Computed values

r²SCAN gives Ba2ErRuO6 (Fm-3m, No. 225) a highest spin magnetic moment μ_spin in any atom-centred sphere with 4f moments left out of 1.57 Bohr magnetons. r²SCAN predicts that K4As2O7 (C2/c, No. 15) has a calculated bandgap energy of 4.3 eV. r²SCAN gives Ti4Ru5Si (P4/mmm) a compression modulus of 241 GPa. r2SCAN+rVV10 shifted to the HSE06 gap gives SrCuCrTe3 (P2_1/m, No. 11) a n(589 nm) at 16° from c of 3.31, a b-axis refractive index at 589 nm of 3.69 and a 589 nm refractive index along an indicatrix axis inclined at 30° to a of 3.89. r2SCAN+rVV10 predicts that PtSi (100) on top of GaSb (110) has a minimum interfacial distance of 2.51 angstrom and an interface dipole potential step ΔV of 0.65 eV. r2SCAN+rVV10 predicts that Ge17As7Se76 glass (at.%) (remark: a learned potential made the glass) has a material density of 4.191 g/cc, a Young's modulus of 11.645 GPa, a ⟨CN⟩ of 2.414, a mean bond length ⟨d⟩ of 2.382 angstrom and a formation energy of -0.095 eV per atom. r2SCAN+rVV10 predicts that ScNiSb (110) on top of GeSe (001) has a work of separation per unit area of 1.27 J/m^2, a minimum interfacial distance of 2.37 angstrom and an interface dipole potential step ΔV of -0.73 eV. Experimentally, HgF2 (Fm-3m) has a formation enthalpy of -422.6 kJ/mol (fluorite (C1), 298.15 K). PBE gives fluorite-type mercuric fluoride a formation energy of -1.4 eV per atom. r2SCAN+rVV10 gives a bilayer with BN on top of SiH a binding energy between the layers of 10.0 meV/Å², an interlayer spacing of 2.68 angstrom and a potential step due to the interface dipole of -0.0979 eV. r2SCAN+rVV10 predicts that AgAlGeSe4 (I-4, No. 82) (evaluated at temperature T = 600 K) has a 50% thermal conductivity accumulation frequency of 26 cm⁻¹ and a 90% thermal conductivity accumulation frequency of 73 cm⁻¹. r²SCAN gives a random substitutional alloy of TixSc1−xAu4 (x = 0.5) (I4/m, No. 87) a formation energy of -0.5 eV per atom. r²SCAN gives SbB15Se16 (Cm, No. 8) an ε_∞ of 7.93. r²SCAN predicts that LaPdGa2Al (I-4m2, No. 119) has a dip position in the reflection spectrum of 560 nm and a R at the reflectance dip of 49 %. r²SCAN predicts that Ca3Ni2Rh2As4 (P-3m1, No. 164) has an interband ε_2 at 3 eV of 6.1 and an interband ε_2 at 5 eV of 5.8. r²SCAN gives Cs3BeF5 (I4/mcm, No. 140) a volume per atom of 20 Å³ per atom. HSE06 gives the Al_Si–Si_Hf pair in hafnon (hafnium silicate) (remark: Al_Si–Si_Hf(+1) can rearrange into a lower defect; Al_Si–Si_Hf can rearrange into a lower defect; the host may rearrange around Al_Si–Si_Hf(+1)) a spin magnetic moment in the +1 charge state of 2 Bohr magnetons. HSE06 gives FePd8Cu2 (C2/m) (+2% biaxial strain in the (001) plane) a calculated bandgap energy of 0.0 eV. r²SCAN predicts that Zn4O3S (I-42m) has a D_calc of 5.27 g/cc, an energy relative to the most stable decomposition products of 67 meV per atom and an E_coh of 3.55 eV per atom. r2SCAN+rVV10 predicts that ZrTaS4 (P2/m, No. 10) has an interband ε_2 at 3 eV of 5.6 and an interband ε_2 at 5 eV of 5.2. MS2 gives Ti6Ga2P (P-62m) a calculated bandgap energy of 0.0 eV. HSE06 predicts that YNbN2 (P6_3/mmc, No. 194) has a formation energy of -1.6 eV per atom. r²SCAN predicts that the N_O–Zr_Ga pair in monoclinic gallium oxide (remark: N_O–Zr_Ga(+5) may not be converged; the host may rearrange around N_O–Zr_Ga(+5)) has a pair binding energy (N_O^+4 + Zr_Ga^+1 → (N_O–Zr_Ga)^+5, isolated defects minus complex) of -2.32 eV. r²SCAN gives a neutral Ni-on-Al antisite (site 3 of 3) in Ni4AuAl3 (P4/mmm) (32-atom cell) an average outward displacement of the defect's nearest neighbors of 0.027 angstrom and a displacement d_max of the most displaced host atom of 0.068 angstrom. r²SCAN gives Mo3B2 (P4/mbm, No. 127) a boron electric field gradient (V_zz) of -0.29 ×10²¹ V/m², a (V_xx − V_yy)/V_zz at the B site of 0.90, a B quadrupolar coupling magnitude of 0.281 MHz and a highest ν_NQR(B) of 0.158 MHz. HSE06 gives Cs2MgI4 (I4/mmm) an a-axis length of 5.892 angstrom, a cell parameter along the c axis of 18.95 angstrom, a D_calc of 4.027 g/cc, a mean distance to the closest neighbouring atom of 3.204 angstrom and a mean interatomic distance between cesium and its 9 nearest neighbouring atoms of 4.054 angstrom. HSE06 predicts that LaIrPd (Imma, No. 74) has a volume per atom of 19 Å³ per atom. PBEsol gives Ba2Ti5O9 (P4/mmm, No. 123) a modulus of rigidity (G) of 86 GPa and a Young's modulus of 224 GPa. Experiment gives P (P4 (white), I-43m) a density of 1.8232 g/cm³. Experiment gives P (phase not stated) a cohesive energy of 314.6 kJ/mol (atomisation enthalpy at 298 K). r2SCAN+rVV10 predicts that P (phosphorus) (P2/m, No. 10) has an energy above the convex hull of 14 meV per atom, an E_coh of 3.54 eV per atom and a D_calc of 2.55 g/cc. HSE06 predicts that Mg2Hg4Te3Se3 (P1, No. 1) has a highest Gamma-point phonon wavenumber of the calculated cell of 284.2 cm⁻¹ and a ΔH_mix relative to MgHg2Te3 (Imm2) and MgHg2Se3 (Imm2) of 22.15 meV per atom. HSE06 + spin-orbit coupling gives In0.125Ga0.875P0.9375Sb0.0625/Ge on a (110) GaAs substrate a VBM of the first layer relative to the second layer of -0.773 eV, a calculated E_g(first layer) of 1.737 eV and a calculated E_g(second layer) of 0.711 eV. HSE06 gives Tl2Co3F8 (C2/m, No. 12) a largest absolute integrated magnetization in any Co atomic sphere of 2.65 Bohr magnetons. r²SCAN gives YSc2Pt (Cmcm, No. 63) an yttrium electric field gradient (V_zz) of -8.47 ×10²¹ V/m², a (V_xx − V_yy)/V_zz at the Y site of 0.07, a scandium electric field gradient (V_zz) of 1.77 ×10²¹ V/m², a (V_xx − V_yy)/V_zz at the Sc site of 0.25, a Sc quadrupolar coupling magnitude of 9.42 MHz and a highest ν_NQR(Sc) of 2.01 MHz.